According to PET-OMATPES (a learned potential that was trained on r2SCAN), at its own relaxed structure and not DFT's, alpha-Na2B4O7 has a conventional cell volume of 579.3 Å³, a number of atoms in the cell of 52 and a volume per atom of 11.14 Å³.

At the r²SCAN level, LaMg9Zn3 [#12] shows a conventional cell volume of 551.5 Å³, a number of atoms in the cell of 26 and a volume per atom of 21.21 Å³.

At the HSE level, BiAsO3 [#14] shows a volume of the unit cell (20 atoms) of 326.0 Å³.

According to SevenNet-l3i5 (machine-learned potential), In2O [#224] has a unit-cell volume (Z = 2) of 144.3 Å³.

According to GGA-PBEsol, K4BeP2 [#166] has a cell volume V (hexagonal axes, Z = 3) of 656.8 Å³.

According to GGA-PBEsol, SrIn2O4 [#62] has a volume of the unit cell of 369.5 Å³, a number of formula units Z of 4 and a volume per atom of 13.20 Å³.

At the PET-OMAD-S (machine-learned potential) level, LaCuGa [#189] shows a cell volume V (Z = 3) of 179.3 Å³ and a volume per atom of 19.92 Å³.

At the GGA-PBEsol level, Cd2HgZn2Se4S [#8] shows a unit cell volume of 515.0 Å³ and a number of formula units Z of 2.